Simulation summary

r2SCAN+rVV10+SOC gives Ag7Zr6F31 (No. 148) a theoretical band gap Eg of 3.14 eV.